DFT results

| Formula | Symmetry | Theory | Remark | Result |
|---|---|---|---|---|
| ordered GaTe0.5Se0.5 | P63mc | LDA | - | cell volume V (8 atoms) 212.6 Å³ |
| wolframite InTaO4 | P2/c | PBE+D3 | - | unit cell volume (Z = 2) 147.2 Å³ |
| Ga2Se2S | Cm | LDA | - | volume of the conventional unit cell (Z = 4) 491.2 Å³; volume per atom 24.56 Å³ |
| W3MoRu2 | Cmmm | PET-OMat-S (machine-learned potential) | - | conventional cell volume 185.1 Å³; number of formula units Z 2; volume per atom 15.42 Å³ |
| C14 Laves phase NbFe2 | P63/mmc | vdW-DF3-opt2 | - | unit cell volume (12 atoms) 150.8 Å³ |
| Zn2Te3O8 | C2/c | BLYP | it relaxed far from the starting structure | unit-cell volume (52 atoms) 943.3 Å³; volume per atom 18.14 Å³ |
| TaO2 | P21/c | r2SCAN | - | unit cell volume 139.9 Å³; number of formula units Z 4 |
| Mo2Si4O7(PO4)4 | P-1 | r²SCAN+U | - | conventional cell volume (Z = 1) 457.1 Å³ |